With DFT-LDA, we obtain for SbGaNAs (R3m, rhombohedral) a conventional cell volume (hexagonal axes) of 227.8 Å³, a number of atoms in the cell of 12 and a volume per atom of 18.98 Å³. With r2SCAN meta-GGA, we obtain for Sc4AuHgC2 (P-6m2) (remark: doubtful) a conventional cell volume of 139.4 Å³ and a number of atoms in the cell of 8. Calculations on Mg₈Ni₇RuRh₈In₈ (F4̄3m, cubic) with r2SCAN meta-GGA yield a conventional cell volume (128 atoms) of 1930 Å³. With WC, we obtain for WMoN₂ (P3m1, trigonal) a conventional cell volume of 46.73 Å³ and a number of formula units Z of 1.